## CuF2O2 [#12]
r2SCAN+rVV10 results
field gradient Vzz (Cu): -18.2 ×10²¹ V/m²
quadrupole coupling size (Cu): 96.6 MHz
highest NQR line (Cu): 48.5 MHz
field gradient Vzz (O): 14.3 ×10²¹ V/m²
field gradient's asymmetry (O): 0.02

## Lu2PoS2 [#71]
r2SCAN+rVV10 results
field gradient Vzz (Lu): 5.83 ×10²¹ V/m²
field gradient's asymmetry (Lu): 0.75
quadrupole coupling size (Lu): 492 MHz
highest NQR line (Lu): 99.1 MHz
field gradient Vzz (Po): -13.9 ×10²¹ V/m²
field gradient's asymmetry (Po): 0.14

## CoPt3V [#15]
r2SCAN results
field gradient Vzz (V): 1.31 ×10²¹ V/m²
quadrupole coupling size (V): 1.64 MHz
highest NQR line (V): 0.351 MHz
field gradient Vzz (Co): -4.52 ×10²¹ V/m²
field gradient's asymmetry (Co): 0.81

## Sc4Ti2Ge3N3 [C2/c]
r2SCAN results
field gradient Vzz (Ti): 1.72 ×10²¹ V/m²
field gradient's asymmetry (Ti): 0.32
quadrupole coupling size (Ti): 10.3 MHz
highest NQR line (Ti): 2.18 MHz

## PdRu3Ti4 [#47]
r2SCAN results
field gradient Vzz (Pd): 2.54 ×10²¹ V/m²
field gradient's asymmetry (Pd): 0.45
quadrupole coupling size (Pd): 40.6 MHz
highest NQR line (Pd): 11.7 MHz

## ZnAl2SeS3 [P1]
r2SCAN results
field gradient Vzz (Zn): 1.09 ×10²¹ V/m²
field gradient's asymmetry (Zn): 0.52
quadrupole coupling size (Zn): 3.21 MHz
highest NQR line (Zn): 0.918 MHz
field gradient Vzz (Se): -14.9 ×10²¹ V/m²
field gradient's asymmetry (Se): 0.23

## Ca2Pt7Si12 [#147]
r2SCAN results
field gradient Vzz (Ca): -1.59 ×10²¹ V/m²
field gradient's asymmetry (Ca): 0.00
quadrupole coupling size (Ca): 1.57 MHz
highest NQR line (Ca): 0.336 MHz

## LiTl2AgSe4 [I-4]
r2SCAN+rVV10 results
field gradient Vzz (Li): 0.019 ×10²¹ V/m²
field gradient's asymmetry (Li): 0.00
quadrupole coupling size (Li): 0.019 MHz
highest NQR line (Li): 0.009 MHz
field gradient Vzz (Ag): 0.50 ×10²¹ V/m²
field gradient's asymmetry (Ag): 0.00